First-principles data

r2SCAN meta-GGA predicts that AgHg (P-6m2, no. 187) has a magnetic moment per formula unit of 0.00 μB. r2SCAN meta-GGA predicts that SrCaAg (P2_1/c, no. 14) has a magnetic moment per formula unit of 0.00 μB. r2SCAN meta-GGA gives Mg2MoO5 (C2/c, no. 15) a magnetic moment per formula unit of 0.00 μB. r2SCAN+rVV10 predicts that TiNbS4 (C2/m) has a magnetic moment per formula unit of 0.00 μB. DFT (PBE) predicts that Gd6SiSb2 (P-62m, no. 189) has a magnetic moment per formula unit of 47.03 μB. PBEsol+SOC predicts that MnIr2Ga (P4/mmm) (remark: other calculations of this phase find no net moment) has a magnetic moment per formula unit of 3.97 μB. DFT (PBEsol) predicts that NaPd2O4 (Pm, no. 6) has a magnetic moment per formula unit of 0.00 μB. r2SCAN+U predicts that cubic perovskite strontium chromite (Pm-3m, no. 221) has a magnetic moment per formula unit of 0.00 μB. r2SCAN meta-GGA predicts that NaTi2O4 (I-4m2) (remark: the magnetic order is undecided) has a magnetic moment per formula unit of 1.00 μB. vdW-DF-cx predicts that Ti4Mn3Ir (Pmmm, no. 47) has a magnetic moment per formula unit of 0.93 μB. r2SCAN meta-GGA predicts that AcBeSnH (P3m1, no. 156) has a magnetic moment per formula unit of 0.00 μB. r2SCAN meta-GGA predicts that BiMn6O8(PO4) (F-43m, no. 216) has a magnetic moment per formula unit of 26.0 μB. r2SCAN meta-GGA predicts that TiNbFe3Al (P6_3mc, no. 186) has a magnetic moment per formula unit of 4.1 μB. r2SCAN meta-GGA predicts that ZnGeO2 (P212121) has a magnetic moment per formula unit of 0.00 μB. r2SCAN+rVV10 predicts that ZnMnGa4Se8 (P-4, no. 81) has a magnetic moment per formula unit of 0.00 μB. rVV10 gives RhMn3Te8 (R-3m, no. 166) a magnetic moment per formula unit of 8.58 μB.